Simulation summary

crystal & space group & system & method & result \\
\hline
Ti$_{2}$ZnGa$_{3}$ & Cmmm & - & r²SCAN & lattice constant a 3.793 Å; lattice constant b 12.10 Å; lattice constant c 3.968 Å; density 6.755 g/cm³; mean distance to the nearest neighbour 2.689 Å; shortest distance from Ti to its first shell of neighbours 2.692 Å \\
Fe$_{6}$BC & Pmc2$_{1}$ & - & r²SCAN & plasma frequency 2.72 eV; rms Fermi velocity 2.23 ×10⁵ m/s; resistivity times mean free path 18.9 ×10⁻¹⁶ Ω m²; lowest plasma frequency 2.46 eV; highest plasma frequency 2.93 eV; resistivity times mean free path along best axis 18.3 ×10⁻¹⁶ Ω m² \\
SrAlSb & Pnma & - & r2SCAN+rVV10 & states at the Fermi level 0.081 per eV per atom \\
GaAl$_{2}$P$_{3}$ & I-4m2 & +2.4% [001] uniaxial strain & MACE-MPA-0+D3(BJ) (machine-learned potential) & volume 20 Å³/atom \\